{"compound": "BeO(101̄0) covered by In(101)", "method": "r²SCAN+rVV10", "remark": "this method failed a lab check: a work of adhesion's change between two substrates", "work of separation [J/m^2]": 0.380, "metal–substrate work of adhesion Wa (not exceeding 2σ_metal) [J/m^2]": 0.379}
{"compound": "TiNbSi₄", "space_group": "C2/m", "system": "ε_biax = +3% in the (001) plane", "method": "WC", "average DOS within approximately ±0.4 eV of the Fermi level [states/eV per atom]": 0.454}
{"compound": "BaSe2S", "space_group": "Cc", "method": "r²SCAN+rVV10", "formation enthalpy [eV/atom]": -1.1}
{"compound": "A15 V₃Ge", "space_group": "Pm3̄n", "system": "ruthenium substitutional on germanium, sublattice concentration 1/8", "method": "DFT-PBEsol", "substitution energy E_sub [eV]": 0.3}
{"compound": "Sr2Ag2Sn", "space_group": "C2/c", "system": "(001) surface, ending in half a plane of Sn over Sr", "method": "DFT-r2SCAN", "work function [eV]": 3.1}
{"compound": "MnTi₂Te₆", "space_group": "P3̄m1", "method": "r²SCAN+rVV10", "abs(m_spin) on Mn (SOC) [μ_B]": 3.55, "spin contribution to the total magnetic moment with SOC [μB per formula unit]": 3.26}
{"compound": "KSr₂ScCl₈", "space_group": "P2/m", "method": "r²SCAN+rVV10", "electron effective mass m* [mₑ]": 19.00}
{"compound": "CaMgAuAl", "space_group": "Cmc21", "method": "DFT-r2SCAN", "hyperbolic window width [eV]": 0.00, "average imaginary part of the interband relative permittivity (800–2500 nm)": 32}